When the barium terbium niobium oxide Ba2TbNbO6 in I4/m, tetragonal (at 300 K) is calculated with r2SCAN, the lattice thermal conductivity κL of an individual 100 nm crystallite along the a axis is 1.5 W/(m K), the κL along b in a single 100 nm grain is 1.5 W/(m K) and the phonon thermal conductivity in the c direction inside one 100 nm grain is 1.6 W/(m K).
We ran r2SCAN with HSE06 band edges on substitutional N on the Se site (N_Se) in BaSrZn2O2Se2 in P3m1, trigonal (site 1b at 1/3 2/3 0.21) and found that its zero-phonon line (ZPL) for electron capture at q = 0 is 2.08 eV, its Franck-Condon shift dFC for capture of an electron by a center of charge 0 is 0.82 eV, its mean energy of the phonons coupled to electron capture by a center of charge 0 is 32 meV, its Huang–Rhys factor (lower bound) for electron capture in the 0 charge state is 25.5, its classical electron capture barrier ΔEb (initial charge 0) is 0.48 eV and its emission peak energy for radiative electron capture in charge state 0 is 1.26 eV.
When the Ca-Nb-Ir compound CaNb2Ir2 in I4/mmm, tetragonal is calculated with MACE-MPA-0 (machine-learned potential), the frequency of the lowest Γ-point optical mode (negative values denote imaginary frequencies) is 100.6 cm-1.
When a neutral missing C atom (v_C) in a sheet of CoC4N2H4Cl2 (26-atom cell) is calculated with HSEsol, the cell spin magnetic moment is 6 μ_B and the largest single-site spin moment (m_max) is 2.679 μ_B.
When SrSnTeO6 in P312, trigonal is calculated with r2SCAN, the B/G is 2.07, the P-wave velocity VP is 5.48 km/s, the transverse sound velocity is 2.97 km/s, the mean sound velocity vm is 3.32 km/s, the T_Debye is 404 K and the amorphous limit of the lattice thermal conductivity is 1.1 W/(m K).
We ran r2SCAN with spin-orbit coupling on TiP-type ZrAs and found that its signed inversion gap at the r2SCAN level (positive if normal, negative if inverted) is -2.09 eV.
When the Ti-Co-Ni compound TiCoNi in Imma, orthorhombic is calculated with EAM (force field) (remark: doubtful: the cell and its end members may not have kept one structure), the excess enthalpy over a mechanical mixture of Fd-3m TiCo2 and Fd-3m TiNi2 is 0.122 meV per atom.
When the 99Ru Mössbauer spectrum of Ta5MnRu6 in Immm is calculated with r2SCAN, the site-averaged isomer shift δIS (rel. to Ru metal) is -0.07 mm/s.
We ran r2SCAN on Sr2NiAuIn4 in Amm2 and found that its Vzz(Ni) is -2.07 ×10²¹ V/m², its nickel electric field gradient (EFG) asymmetry parameter is 0.56, its absolute value of the nuclear quadrupole coupling constant of nickel is 8.11 MHz and its Ni NQR frequency ν_NQR (highest line) is 4.26 MHz.
When the silver bismuth fluoride Ag5BiF8 in I-4m2, tetragonal is calculated with HSE06, the calculated smallest valence-to-conduction band separation at the same k-point is 3.53 eV, the calculated E_gap with SO coupling is 3.01 eV and the calculated SOC-corrected minimum direct gap is 3.44 eV.
When the calcium indium nitride Ca6In2N in Fm-3m, cubic is calculated with r2SCAN, the energy above the ground-state hull is 0.0 meV per atom, the E_coh is 3.10 eV atom⁻¹ and the density is 3.18 g/cm^3.
When KFeF3 in Cmmm is calculated with r2SCAN+U (remark: has imaginary modes; without LO-TO splitting), the maximum zone-center phonon frequency (no LO-TO splitting) is 459 cm-1.
We ran HSE06 + SOC on electron transport in calcium gallium phosphide CaGa2P2 in P63/mmc, hexagonal and found that its thermoelectric power (TEP) at 600 K with doping of 1e+18 per cubic centimetre is -635 μV/K, its thermoelectric power (TEP) at 600 K with doping of 1e+19 per cubic centimetre is -439 μV/K, its thermoelectric power (TEP) at 600 K with doping of 1e+20 per cubic centimetre is -245 μV/K and its thermoelectric power (TEP) at 600 K with doping of 1e+21 per cubic centimetre is -84 μV/K.
When the Fe-Co-Ir compound Fe4CoIr5 in Pmmm, orthorhombic is calculated with r2SCAN, the calculated energy gap is 0.00 eV.
We ran r2SCAN on the Ca-La-Ni compound CaLa2Ni9 in R3m, rhombohedral and found that its E_f is -0.22 eV atom⁻¹.
We ran r2SCAN on the tungsten arsenide WAs2 in Cmc21, orthorhombic and found that its wavelength of the reflectance dip is 500 nm and its reflectance at the dip minimum is 44 %.
We ran r2SCAN+rVV10 on the barium strontium thallium selenide BaSrTl4Se4 in P2/m, monoclinic and found that its mh* (harmonic average over directions) is 0.344 mₑ.
When N on B's site in w-BN in P63mc is calculated with r2SCAN with HSE06 band edges, the PL FWHM (300 K, electron capture, initial charge +1) is 0.77 eV.
When the La-Pd-Zn compound La6Pd13Zn4 in Im-3m, cubic is calculated with r2SCAN, the free-carrier plasma frequency is 2.62 eV, the rms band velocity at the Fermi level is 3.77 ×10⁵ m/s and the product of resistivity and mean free path is 28.0 ×10⁻¹⁶ Ω m².
We ran PET-OMat-S (machine-learned potential) on Ti4HfSiN2 in P-6m2 and found that its frequency of the lowest Γ-point optical mode (negative values denote imaginary frequencies) is 36.09 cm-1.
We ran mBEEF on MoPdTe4 in P21/c and found that its E_f is -0.21 eV atom⁻¹.
When the copper niobium selenide CuNb2Se4 in P3m1, trigonal is calculated with r2SCAN+rVV10, the Vzz(Cu) is -3.35 ×10²¹ V/m², the copper electric field gradient (EFG) asymmetry parameter is 0.00, the absolute value of the nuclear quadrupole coupling constant of copper is 17.8 MHz and the Cu NQR frequency ν_NQR (highest line) is 8.91 MHz.
When the hafnium zirconium chromium carbide HfZr2CrC4 in P1, triclinic (Cm order) is calculated with HSE03, the N(E) within ~0.4 eV of EF is 0.213 states/eV per atom, the spin polarisation near the Fermi level is 52.37 % and the largest single-site spin moment (m_max) is 2.456 μ_B.
We ran r2SCAN+rVV10 on C21H15NO8 in P1 and found that its splitting of the top two valence bands is 0.25 eV.